Calculated properties

crystal & space group & functional & result \\
\hline
Ba₂EuB₂O₆ & C2/m, #12 & r²SCAN & unit cell volume 322.1 Å³; number of atoms in the cell 22 \\
AsOF & P21/c & rev-vdW-DF2 & unit cell volume 192.3 Å³; number of formula units Z 4 \\
ZnSc₃N & Cmcm, #63 & PBEsol & unit cell volume (20 atoms) 330.3 Å³ \\
Bi₂PbS₄ & R3̄m, #166 & r²SCAN & unit cell volume (hexagonal axes, 21 atoms) 568.7 Å³; volume per atom 27.08 Å³ \\